First-principles data

crystal	system	theory	remark	result
zinc blende ZnSe	Al_Zn-H_i pair	HSE06 hybrid DFT	-	transition level (2+/0) above Ev 0.94 eV; transition level (2+/0) below Ec 1.47 eV
stannite Ag2CdSnS4	Dy_Cd	r²SCAN+rVV10 with HSE06 band edges	4f levels left out	donor level (+/0) above Ev 1.29 eV; donor level (+/0) below Ec 0.02 eV